Calculations on TlAgS2O8 [C2/m] with r²SCAN yield a calculated minimum direct band gap with spin-orbit coupling of 1.34 eV.
With r2SCAN+rVV10, we obtain for BeMgTe2 [P-4m2] a calculated minimum direct band gap with spin-orbit coupling of 2.29 eV.
Calculations on PbCs2Cl2F2 [I4/mmm] with r2SCAN+rVV10 yield a calculated minimum direct band gap with spin-orbit coupling of 2.86 eV.
Calculations on Li3PoO4H [P21/m] with r2SCAN+rVV10 yield a calculated minimum direct band gap with spin-orbit coupling of 3.79 eV.
Calculations on Rb3K3SrI8 [R-3m] with r2SCAN+rVV10 yield a calculated minimum direct band gap with spin-orbit coupling of 4.27 eV.
Calculations on Rb2PoBr2Cl4 [I4/m] with r2SCAN+rVV10 yield a calculated minimum direct band gap with spin-orbit coupling of 2.56 eV.
With r²SCAN, we obtain for Be2TlRbF6 [Imma] a calculated minimum direct band gap with spin-orbit coupling of 4.57 eV.
With r2SCAN+rVV10, we obtain for K3Tl2AgBr6 [C2/m] a calculated minimum direct band gap with spin-orbit coupling of 3.44 eV.